First-principles data

Ti$_3$Ir$_3$Ge$_2$Si [P$\bar{6}$2m, #189]
functional: r2SCAN
plasma frequency ω$_p$: 2.40 eV
rms band velocity at the Fermi level: 1.86 ×10⁵ m/s
λ × ρ$_0$: 18.1 ×10⁻¹⁶ Ω m²
minimum plasma frequency: 1.75 eV
maximum plasma frequency: 3.34 eV
figure of merit ρλ along the optimal transport axis: 10.2 ×10⁻¹⁶ Ω m²

ScRu2Al10 [Cmcm]
functional: r2SCAN
plasma frequency ω$_p$: 2.17 eV
rms band velocity at the Fermi level: 3.10 ×10⁵ m/s
λ × ρ$_0$: 35.5 ×10⁻¹⁶ Ω m²
minimum plasma frequency: 1.89 eV
maximum plasma frequency: 2.30 eV
figure of merit ρλ along the optimal transport axis: 31.3 ×10⁻¹⁶ Ω m²

Mg$_4$Ag$_2$Au$_3$ [C2/m, #12]
functional: r2SCAN
plasma frequency ω$_p$: 7.49 eV
rms band velocity at the Fermi level: 11.8 ×10⁵ m/s
λ × ρ$_0$: 10.7 ×10⁻¹⁶ Ω m²
minimum plasma frequency: 7.11 eV
maximum plasma frequency: 7.70 eV
figure of merit ρλ along the optimal transport axis: 10.2 ×10⁻¹⁶ Ω m²

Hf3PdN [Cmcm]
functional: r2SCAN
plasma frequency ω$_p$: 3.31 eV
rms band velocity at the Fermi level: 3.98 ×10⁵ m/s
λ × ρ$_0$: 18.6 ×10⁻¹⁶ Ω m²
minimum plasma frequency: 2.83 eV
maximum plasma frequency: 3.76 eV
figure of merit ρλ along the optimal transport axis: 15.4 ×10⁻¹⁶ Ω m²

Ag$_8$ZnGa$_2$ [C2/m, #12]
functional: r2SCAN
plasma frequency ω$_p$: 6.86 eV
rms band velocity at the Fermi level: 11.1 ×10⁵ m/s
λ × ρ$_0$: 12.1 ×10⁻¹⁶ Ω m²
minimum plasma frequency: 6.44 eV
maximum plasma frequency: 7.19 eV
figure of merit ρλ along the optimal transport axis: 11.3 ×10⁻¹⁶ Ω m²

Y$_2$Ga$_6$Al [P$\bar{3}$m1, #164]
functional: r2SCAN
plasma frequency ω$_p$: 4.67 eV
rms band velocity at the Fermi level: 7.51 ×10⁵ m/s
λ × ρ$_0$: 18.4 ×10⁻¹⁶ Ω m²
minimum plasma frequency: 3.96 eV
maximum plasma frequency: 4.98 eV
figure of merit ρλ along the optimal transport axis: 16.2 ×10⁻¹⁶ Ω m²

chromium disilicide [I4/mmm, #139]
functional: r2SCAN
plasma frequency ω$_p$: 1.10 eV
rms band velocity at the Fermi level: 3.06 ×10⁵ m/s
λ × ρ$_0$: 137 ×10⁻¹⁶ Ω m²
minimum plasma frequency: 0.96 eV
maximum plasma frequency: 1.35 eV
figure of merit ρλ along the optimal transport axis: 134 ×10⁻¹⁶ Ω m²

Ti3Fe2 [P4/mmm]
functional: r2SCAN
plasma frequency ω$_p$: 3.14 eV
rms band velocity at the Fermi level: 3.04 ×10⁵ m/s
λ × ρ$_0$: 17.7 ×10⁻¹⁶ Ω m²
minimum plasma frequency: 2.26 eV
maximum plasma frequency: 3.49 eV
figure of merit ρλ along the optimal transport axis: 14.3 ×10⁻¹⁶ Ω m²

Zr$_4$MoC$_5$ [R$\bar{3}$m, #166]
functional: r2SCAN
plasma frequency ω$_p$: 2.75 eV
rms band velocity at the Fermi level: 3.66 ×10⁵ m/s
λ × ρ$_0$: 31.7 ×10⁻¹⁶ Ω m²
minimum plasma frequency: 2.73 eV
maximum plasma frequency: 2.75 eV
figure of merit ρλ along the optimal transport axis: 29.9 ×10⁻¹⁶ Ω m²

La$_2$CuIn [Fm$\bar{3}$m, #225]
functional: r2SCAN
plasma frequency ω$_p$: 2.62 eV
rms band velocity at the Fermi level: 2.96 ×10⁵ m/s
λ × ρ$_0$: 25.9 ×10⁻¹⁶ Ω m²
transport spin polarization P$_t$: -9 %

BaIrAl6 [P4/mmm]
functional: r2SCAN
plasma frequency ω$_p$: 4.74 eV
rms band velocity at the Fermi level: 6.98 ×10⁵ m/s
λ × ρ$_0$: 16.0 ×10⁻¹⁶ Ω m²
minimum plasma frequency: 3.30 eV
maximum plasma frequency: 5.31 eV
figure of merit ρλ along the optimal transport axis: 12.9 ×10⁻¹⁶ Ω m²

Ti3RuPd2 [P4/mmm]
functional: r2SCAN
plasma frequency ω$_p$: 3.78 eV
rms band velocity at the Fermi level: 3.70 ×10⁵ m/s
λ × ρ$_0$: 13.4 ×10⁻¹⁶ Ω m²
minimum plasma frequency: 1.33 eV
maximum plasma frequency: 4.53 eV
figure of merit ρλ along the optimal transport axis: 9.46 ×10⁻¹⁶ Ω m²

Rh$_2$WIn [P4/mmm, #123]
functional: r2SCAN
plasma frequency ω$_p$: 5.81 eV
rms band velocity at the Fermi level: 6.50 ×10⁵ m/s
λ × ρ$_0$: 10.0 ×10⁻¹⁶ Ω m²
minimum plasma frequency: 5.74 eV
maximum plasma frequency: 5.94 eV
figure of merit ρλ along the optimal transport axis: 9.68 ×10⁻¹⁶ Ω m²

Hf$_5$Co$_2$Au [I4/mcm, #140]
functional: r2SCAN
plasma frequency ω$_p$: 2.60 eV
rms band velocity at the Fermi level: 2.39 ×10⁵ m/s
λ × ρ$_0$: 18.9 ×10⁻¹⁶ Ω m²
minimum plasma frequency: 2.27 eV
maximum plasma frequency: 3.16 eV
figure of merit ρλ along the optimal transport axis: 12.7 ×10⁻¹⁶ Ω m²

Cu$_{14}$ZnAl [Amm2, #38]
functional: r2SCAN
plasma frequency ω$_p$: 7.31 eV
rms band velocity at the Fermi level: 8.98 ×10⁵ m/s
λ × ρ$_0$: 8.89 ×10⁻¹⁶ Ω m²
minimum plasma frequency: 7.26 eV
maximum plasma frequency: 7.38 eV
figure of merit ρλ along the optimal transport axis: 8.64 ×10⁻¹⁶ Ω m²

Ba2Ni2Ge [R-3m]
functional: r2SCAN+rVV10
plasma frequency ω$_p$: 3.45 eV
rms band velocity at the Fermi level: 4.66 ×10⁵ m/s
λ × ρ$_0$: 21.5 ×10⁻¹⁶ Ω m²
minimum plasma frequency: 1.55 eV
maximum plasma frequency: 4.08 eV
figure of merit ρλ along the optimal transport axis: 16.0 ×10⁻¹⁶ Ω m²